Computed values

## CuIn2 (P-3m1, trigonal)
GGA-PBE results
cell volume V: 64.35 Å³
number of formula units Z: 1

## CaInLiS3 (C2/m, monoclinic)
r²SCAN results
cell volume V (Z = 4): 483.1 Å³
volume per atom: 20.13 Å³

## CrNiPt (Imm2, orthorhombic)
r²SCAN results
cell volume V: 77.94 Å³
number of formula units Z: 2
volume per atom: 12.99 Å³

## Hg7S5Se2 (R3m, rhombohedral)
GGA-PBE results
cell volume V (hexagonal axes): 1188 Å³
number of formula units Z: 3
volume per atom: 28.29 Å³

## La2BiO2 (I4/mmm)
PET-OMat-S (machine-learned potential) results
cell volume V (10 atoms): 238.6 Å³
volume per atom: 23.86 Å³

## CeTi2Si (Cmcm, orthorhombic)
r²SCAN results
cell volume V (Z = 4): 334.7 Å³

## Zr2Nb3N6 (Cm, monoclinic)
r²SCAN results
cell volume V: 262.9 Å³
number of formula units Z: 2

## RbNa2AgS2 (Pnnm, orthorhombic)
GGA-PBEsol results
cell volume V: 329.2 Å³
number of formula units Z: 2

## ScMgNi5 (P-3m1)
r²SCAN results
cell volume V (Z = 6): 539.7 Å³

## Zn2Co3O8 (P63mc, hexagonal)
r2SCAN+U results
cell volume V (26 atoms): 254.3 Å³
volume per atom: 9.780 Å³

## Cu2ZnSnS2Te2 (Fmm2)
MACE-MPA-0 (machine-learned potential) results
cell volume V: 794.0 Å³
number of atoms in the cell: 32

## Gd4MgMnCr2O12 (P-1, triclinic)
r2SCAN+U results
cell volume V (20 atoms): 223.4 Å³

## KLiCrO4 (I222, orthorhombic)
r²SCAN results
cell volume V (14 atoms): 218.4 Å³

## Mg4Au2In (R-3m, rhombohedral)
r²SCAN results
cell volume V (hexagonal axes): 424.6 Å³
number of atoms in the cell: 21

## Sn2PbSi (I-42d)
LDA results
cell volume V: 479.6 Å³
number of formula units Z: 4
volume per atom: 29.98 Å³

## K2NiF4-type K2MnF4
LDA results
cell volume V (Z = 2): 212.8 Å³

## Pd3IrGeSi3 (R3)
PET-OMat-S (machine-learned potential) results
cell volume V (hexagonal axes, Z = 3): 352.8 Å³

## TaB (P63/mmc)
r²SCAN results
cell volume V (8 atoms): 93.12 Å³

## Be2Zn3CdSe2Te4 (C2, monoclinic)
r²SCAN results
cell volume V: 612.4 Å³
number of formula units Z: 2

## Pr3RuCl3 (Pnma, orthorhombic)
r2SCAN+rVV10 results
cell volume V: 710.9 Å³
number of atoms in the cell: 28

## Ni2In-type Cu2In
optB88-vdW results
cell volume V (6 atoms): 93.76 Å³

## ZrTi2CuIn2 (I4/mmm, tetragonal)
r2SCAN+D3(BJ)-ATM results
cell volume V: 434.8 Å³
number of formula units Z: 4
volume per atom: 18.12 Å³

## TiMo2Si3C6 (P3m1, trigonal)
MACE-MPA-0 (machine-learned potential) results
cell volume V (12 atoms): 140.3 Å³

## ullmannite-type PdSbS (P213, cubic)
PET-OMAD-S (machine-learned potential) results
cell volume V: 234.1 Å³
number of formula units Z: 4